r2SCAN+rVV10 gives non-crystalline As30Ge24S26Se20 (remark: a learned potential made the glass) a density of 3.927 g/cm³, a Young's modulus of 22.1 GPa, a mean coordination of 2.77, a mean bond length of 2.374 Å and a formation energy of -0.110 eV/atom.
r2SCAN+U gives ErCrTeO6 in P-31c a density of 6.78 g/cm³ and an energy above competing phases of -10 meV/atom.
r2SCAN+rVV10 gives non-crystalline Ti0.88La0.12O1.94 (remark: a learned potential made the glass) a density of 4.26 g/cm³.
r2SCAN meta-GGA gives Zr20Sb12N3Br in P-31m a density of 7.66 g/cm³, an energy above competing phases of 47 meV/atom, a cohesive energy of 5.44 eV/atom and a states at Fermi level of 0.41 per eV per atom.
r2SCANh gives Ag4BeGa3S8O32 in P1 a density of 4.03 g/cm³ and an energy above competing phases of 26 meV/atom.
r2SCAN meta-GGA predicts that Hf3CrN5 in C2/m has a density of 10.83 g/cm³, an energy above competing phases of 11 meV/atom and a cohesive energy of 6.81 eV/atom.
r2SCAN meta-GGA gives Rh2Ir in Cmcm a density of 15.89 g/cm³, an energy above competing phases of 1 meV/atom, a cohesive energy of 6.02 eV/atom and a states at Fermi level of 1.03 per eV per atom.
r2SCAN meta-GGA predicts that KSiB3 in R-3m has a density of 2.56 g/cm³, an energy above competing phases of 14 meV/atom and a cohesive energy of 4.92 eV/atom.
r2SCAN meta-GGA gives SnNiCu2O4 in P2/m a density of 6.32 g/cm³, an energy above competing phases of 22 meV/atom and a cohesive energy of 4.55 eV/atom.
r2SCAN meta-GGA predicts that Au3Ti2 in Cmcm has a density of 13.50 g/cm³, a mean distance to the nearest neighbour of 2.804 Å, a lattice constant a of 14.43 Å, a lattice constant b of 4.945 Å, a lattice constant c of 4.736 Å and a mean distance from the Au site to its 12 nearest neighbours of 2.885 Å.
r2SCAN meta-GGA predicts that GeSi64 in P-43m has a density of 2.38 g/cm³.
r2SCAN meta-GGA gives Sn8In32CdS31 in P1 a density of 4.83 g/cm³, an energy above competing phases of 18 meV/atom and a cohesive energy of 3.34 eV/atom.
r2SCAN meta-GGA gives CuAu-ordered Ga0.5Al0.5As a density of 4.48 g/cm³, an energy above competing phases of 4 meV/atom and a cohesive energy of 3.58 eV/atom.
a learned potential predicts that non-crystalline As31Se69 has a density of 4.229 g/cm³, a number density of 32.772 atoms/nm³ and a mean coordination of 2.312.
r2SCAN meta-GGA predicts that Sn3AsO4F3 in R3 has a density of 4.537 g/cm³, a mean distance to the nearest neighbour of 1.901 Å, a lattice constant a of 12.15 Å and a lattice constant c of 4.744 Å.
r2SCAN+rVV10 predicts that Bi3Mg2Br4 in P3 (no spin) has a density of 5.80 g/cm³ and a cohesive energy of 3.01 eV/atom.
r2SCAN meta-GGA predicts that Sc2Zn3N4 in P3m1 has a density of 5.55 g/cm³, an energy above competing phases of 1 meV/atom and a cohesive energy of 4.50 eV/atom.
r2SCAN meta-GGA predicts that ordered CdTe0.8S0.2 in I-4 has a density of 5.56 g/cm³, an energy above competing phases of 13 meV/atom and a cohesive energy of 2.34 eV/atom.
r2SCAN meta-GGA predicts that a-Co34Fe54Ta12 (remark: a learned potential made the glass) has a density of 9.68 g/cm³.
r2SCAN meta-GGA gives ZrCu4O4 in P1 a density of 6.83 g/cm³, an energy above competing phases of 66 meV/atom, a cohesive energy of 5.15 eV/atom and a states at Fermi level of 0.11 per eV per atom.
r2SCAN meta-GGA gives W2TaZrSi2 in Fmm2 a density of 12.21 g/cm³, a mean distance to the nearest neighbour of 2.590 Å, a lattice constant a of 5.082 Å, a lattice constant b of 8.770 Å, a lattice constant c of 8.496 Å and a mean distance from the Zr site to its 15 nearest neighbours of 3.004 Å.
r2SCAN meta-GGA predicts that La2YCuO5 in Cm has a density of 5.71 g/cm³, an energy above competing phases of 61 meV/atom and a cohesive energy of 6.50 eV/atom.
r2SCAN meta-GGA gives Fe4Ta3TiSb4 in P-43m a density of 10.44 g/cm³, an energy above competing phases of 27 meV/atom, a cohesive energy of 4.99 eV/atom and a states at Fermi level of 0.39 per eV per atom.
r2SCAN+rVV10 gives Cs6Ag3Ta2SbTe12 in Cc a density of 5.23 g/cm³, an energy above competing phases of 34 meV/atom and a cohesive energy of 3.36 eV/atom.